- 2H-TaS2: rev-vdW-DF2 barrier to sliding 2.52 meV/Å²